DFT results

1. Co₃Rh₃W₂ (Pm, monoclinic): r²SCAN log moment slope with log volume 2.07, hydrostatic bulk modulus 265 GPa
2. Ba₃O₆RhY (R3̄c, rhombohedral), free holes: HSE06 + SOC (remark: The holes are so heavy that they may hop rather than move in bands, which the calculation assumes) Seebeck coefficient at 300 K (doping 1e+18 per cm³) 728 μV/K, Seebeck coefficient at 300 K (doping 1e+19 per cm³) 530 μV/K, Seebeck coefficient at 300 K (doping 1e+20 per cm³) 334 μV/K, Seebeck coefficient at 300 K (doping 1e+21 per cm³) 148 μV/K